{"compound": "trigonal KAlW2O8", "space_group": "P-3m1", "method": "r2SCAN", "shear modulus G [GPa]": 32, "Young's modulus of elasticity [GPa]": 78}
{"compound": "tetragonal KAgTe", "space_group": "P4/nmm", "method": "PBEsol", "θD from the mean sound velocity [K]": 164.4}
{"compound": "orthorhombic La3Ni2Sn7", "space_group": "Cmmm", "method": "r2SCAN", "ρλ along the worst axis [×10⁻¹⁶ Ω m²]": 48.4}
{"compound": "Mn4Se3S2", "space_group": "C2/m", "method": "r2SCAN", "minimum Mn–S interatomic distance [Å]": 2.41, "minimum Mn–Se interatomic distance [Å]": 2.61}
{"compound": "Bi1.733Ga0.267Te3", "space_group": "R-3m", "system": "random alloy", "method": "r2SCAN+rVV10", "mixing enthalpy [meV per atom]": 6.6, "interaction parameter Ω [eV per shared site]": 0.144, "mass per unit volume [g/cm^3]": 7.30, "volume expansion relative to Vegard's rule [%]": 2.7}
{"compound": "trigonal Cs3Pb2MgF9", "space_group": "P-3m1", "method": "r2SCAN", "E_hull [meV per atom]": 3, "cohesive energy Ec [eV per atom]": 4.13, "mass per unit volume [g/cm^3]": 5.81, "formation energy E_f calculated with spin–orbit coupling (SOC) [eV per atom]": -2.930}
{"compound": "AlB2-type ZrB2", "space_group": "P6/mmm", "method": "WC", "near-Fermi-level density of states (DOS, window half-width ≈ 0.2 eV) [states/eV per atom]": 0.107}
{"compound": "orthorhombic LaCuIn2Si", "space_group": "Imm2", "method": "HSE06", "lowest optical-branch frequency at the BZ center (negative for an imaginary mode) [1/cm]": -34.57}
{"compound": "cubic Ti5VN8", "space_group": "F-43m", "method": "r2SCAN", "net spin moment [μ_B/atom]": 0.0}
{"compound": "rhombohedral Hg2Mg3SSe4", "space_group": "R3m", "method": "HSE06", "computed bandgap [eV]": 1.1}
{"compound": "hexagonal VSe2", "space_group": "P63/mmc", "system": "at the lattice parameters of VS2", "method": "r2SCAN+D3(BJ)", "remark": "without LO-TO splitting", "highest Γ-point phonon frequency [1/cm]": 385}
{"compound": "ZrNi4P2", "space_group": "P42/mnm", "method": "r2SCAN", "plasma frequency [eV]": 3.34, "Fermi-surface rms average of vF [×10⁵ m/s]": 2.45, "figure of merit ρ0λ [×10⁻¹⁶ Ω m²]": 12.0, "smallest intraband plasma frequency [eV]": 3.26, "plasma frequency along the direction where it is highest [eV]": 3.49, "product of bulk resistivity and mean free path (ρ0λ) along the optimal axis [×10⁻¹⁶ Ω m²]": 10.8}
{"compound": "amorphous Hf0.64Lu0.36O0.728N0.728", "method": "r2SCAN+rVV10", "remark": "a learned potential made the glass", "specific heat capacity in the harmonic approximation at 100 K [J/g·K]": 0.112, "specific heat capacity in the harmonic approximation at 150 K [J/g·K]": 0.158, "specific heat capacity in the harmonic approximation at 200 K [J/g·K]": 0.193, "specific heat capacity in the harmonic approximation at 250 K [J/g·K]": 0.220, "specific heat capacity in the harmonic approximation at room temperature [J/g·K]": 0.239, "specific heat capacity in the harmonic approximation at 400 K [J/g·K]": 0.264}
{"compound": "orthorhombic CaPdAs", "space_group": "Pnma", "method": "r2SCAN", "PDOS(EF) of calcium 3d orbitals per eV per atom of Ca": 0.27, "PDOS(EF) of palladium 4d orbitals per eV per atom of Pd": 0.43, "PDOS(EF) of arsenic 4s orbitals per eV per atom of As": 0.026, "PDOS(EF) of arsenic 4p orbitals per eV per atom of As": 0.60}
{"compound": "orthorhombic Mg3ZrRh2", "space_group": "Amm2", "method": "r2SCAN", "ρλ along the worst axis [×10⁻¹⁶ Ω m²]": 45.8}
{"compound": "orthorhombic Cs3Pb2I3Br4", "space_group": "Immm", "method": "r2SCAN+rVV10", "computed bandgap [eV]": 2.1}
{"compound": "hexagonal FeNb4Se8", "space_group": "P63/mmc", "method": "r2SCAN", "net spin moment [μ_B/atom]": 0.2}
{"compound": "W4Co2C", "space_group": "Fd-3m", "method": "r2SCAN", "bulk modulus B0 [GPa]": 325}
{"compound": "orthorhombic CaY2CuAu2In3", "space_group": "Amm2", "method": "r2SCAN", "volume-normalized absorption cross section of a small nanosphere in water (400–700 nm) [μm²/μm³]": 19, "volume-normalized absorption cross section of a small nanosphere in water (700–1350 nm) [μm²/μm³]": 4.1}
{"compound": "hexagonal CaCuAs", "space_group": "P63/mmc", "method": "r2SCAN + SOC", "remark": "The undoped crystal's own electrons and holes change the coefficient by 10 μV/K or more up to 10¹⁹ per cm³ at 300 K, up to 10¹⁹ at 600 K and up to 10²⁰ at 900 K, and the second set's often at heavier doping and lower temperature too. Those values hang on the gap, and on giving electrons and holes the same relaxation time. r2SCAN usually makes a gap too narrow. HSE06 gives these bands a gap of 0.48 eV", "undoped a-axis Seebeck coefficient at room temperature [μV K⁻¹]": 115, "undoped a-axis Seebeck coefficient at 600 K [μV K⁻¹]": 97, "undoped a-axis Seebeck coefficient at 900 K [μV K⁻¹]": 84, "intrinsic Seebeck coefficient along the c axis at room temperature [μV K⁻¹]": -184, "intrinsic Seebeck coefficient along the c axis at 600 K [μV K⁻¹]": -169, "intrinsic Seebeck coefficient along the c axis at 900 K [μV K⁻¹]": -169}
{"compound": "monoclinic W2CoP3", "space_group": "C2/m", "method": "r2SCAN", "single-crystal elastic constant C46 [GPa]": -28.8}
{"compound": "triclinic CuSb6O8(SO4)2", "space_group": "P-1", "method": "r2SCAN+rVV10", "B/G ratio": 2.07, "longitudinal wave speed cL [km s⁻¹]": 3.80, "shear sound velocity [km s⁻¹]": 2.06, "average acoustic velocity [km s⁻¹]": 2.30, "Debye temperature (ΘD) [K]": 281, "κL,min [W/(m·K)]": 0.74}
{"compound": "triclinic NaAuNb4Br4F24", "space_group": "P-1", "method": "rev-vdW-DF2", "mean atomic volume [Å^3/atom]": 18}
{"compound": "olivine-type Tm2ZnS4", "method": "r2SCAN", "enthalpy of formation [eV per atom]": -2.0}
{"compound": "Ca2Co2RhIr2B4", "space_group": "Fmmm", "method": "r2SCAN", "electron occupation of the 3d subshell per cobalt atom": 7.9, "mean energy of the filled cobalt 3d states measured from the Fermi level [eV]": -2.21, "electron occupation of the 4d subshell per rhodium atom": 8.3, "mean energy of the filled rhodium 4d states measured from the Fermi level [eV]": -2.89, "electron occupation of the 5d subshell per iridium atom": 8.0, "mean energy of the filled iridium 5d states measured from the Fermi level [eV]": -3.33}
{"compound": "monoclinic MnVO4", "space_group": "Cm", "method": "r2SCAN+U", "paramagnetic Curie temperature θp [K]": 102}
{"compound": "LaF3", "space_group": "Pmmn", "method": "r2SCAN", "minimum La–F interatomic distance [Å]": 2.45, "distance between nearest fluorine atoms [Å]": 2.46}
{"compound": "tetragonal Sr15CaCu8Ir8O48", "space_group": "I-4", "method": "r2SCAN+U", "mass per unit volume [g/cm^3]": 7.07, "decomposition energy (negative if stable) [meV per atom]": 6}
{"compound": "rhombohedral MgAl2GeO6", "space_group": "R-3", "method": "MACE-MPA-0 (machine-learned potential)", "mean atomic volume [Å^3/atom]": 10}
{"compound": "Ni5Pb", "space_group": "Cmmm", "system": "on the lattice of Ni5Ge", "method": "SevenNet-l3i5 (machine-learned potential)", "lowest optical-branch frequency at the BZ center (negative for an imaginary mode) [1/cm]": 98.26}
{"compound": "orthorhombic ScCoB4", "space_group": "Pbam", "method": "r2SCAN", "distance between nearest boron atoms [Å]": 1.68, "minimum Co–B interatomic distance [Å]": 2.12, "minimum Sc–B interatomic distance [Å]": 2.46}
{"compound": "K3Ag2Br7", "space_group": "I4/mmm", "method": "r2SCAN+rVV10", "daylight transmission at 10 nm thickness [%]": 91, "width of the hyperbolic region [eV]": 0.41, "interband ε2 averaged over 800–2500 nm": 6.2}